First-principles data

a-Si$_{0.85}$Sc$_{0.15}$O$_{1.238}$N$_{0.458}$
functional: HSE06
remark: a learned potential made the glass
computed E$_g$ (with band tails): 4.529 eV

C$_{19}$H$_{38}$O$_7$ (P1, #1)
functional: r²SCAN+rVV10 shifted to the HSE06 gap
RI (long-wavelength limit): 1.61
ε$_∞$: 2.59
real part of the complex refractive index at 589 nm: 1.62
birefringence in the long-wavelength limit: 0.010
refractive-index anisotropy at 589 nm: 0.010
Abbe number: 73

F1 O4 Sn2 V1 (P2$_1$/c, #14)
functional: r²SCAN+rVV10
cell volume per atom: 13.3 Å^3/atom

Sn3 Ti12 Zr1 (Pmmm, #47)
functional: r²SCAN
computed energy gap: 0.00 eV

Hf2MnFeRu4 (I4/mmm)
functional: PBEsol
polycrystalline transverse sound velocity: 2.917 km/s
θ$_D$ from elastic constants: 395.8 K

1T-PdSe2 (P-3m1), sheet, 2 layers
functional: rVV10
cleaving energy: 0.75 J/m2

As1 C2 S1 Ti4 (P$\bar{6}$m2, #187)
functional: r²SCAN
per-atom electron population of the occupied As(4p) states: 3.7
band center ε_4p − E$_F$ of occupied As states: -3.29 eV
per-atom electron population of the occupied S(3p) states: 4.7
band center ε_3p − E$_F$ of occupied S states: -5.01 eV

Ag1 La4 Ru2 (Cc, #9)
functional: r²SCAN
maximum ρλ over the transport axes: 58.1 ×10⁻¹⁶ Ω m²

Al1 In1 N2 (P3m1, #156)
functional: r²SCAN+rVV10
mass per unit volume: 5.49 g/cm³
cohesive energy E$_c$: 4.78 eV per atom

Li3Cu2PtO6 (C2/m)
functional: r²SCAN
unsigned on-site spin magnetic moment (Cu, w/ SOC): 0.83 Bohr magnetons
unsigned on-site spin magnetic moment (O, w/ SOC): 0.20 Bohr magnetons
net spin moment with SOC: 2.99 μB per formula unit

amorphous Si66Ba34 oxide
functional: r²SCAN+rVV10
remark: a learned potential made the glass; this method failed its lab check; its conductivities tend to be low
Allen–Feldman thermal conductivity κ$_{AF}$ at T = 600 K: 0.638 W/mK

C$_{10}$H$_{20}$ClNO$_3$ (Cc, #9)
functional: r²SCAN+rVV10 shifted to the HSE06 gap
RI (long-wavelength limit): 1.61
ε$_∞$: 2.58
real part of the complex refractive index at 589 nm: 1.62
birefringence in the long-wavelength limit: 0.031
refractive-index anisotropy at 589 nm: 0.032
Abbe number: 67